DFT results

crystal & symmetry & functional & root-mean-square Fermi velocity [×10⁶ m/s] & logarithmic moment ωln of the Eliashberg function [meV] & coupling-weighted RMS phonon energy [meV] & λ⟨ω²⟩ [meV²] & phonon energy ħω where cumulative λ(ω) reaches λ/2 [meV] & energy of the highest-frequency phonon mode [meV] \\
\hline
LaAu3In4 & P4/mmm & PBEsol + spin-orbit coupling & 0.72 & 7.0 & 9.4 & 43 & 7.2 & 22 \\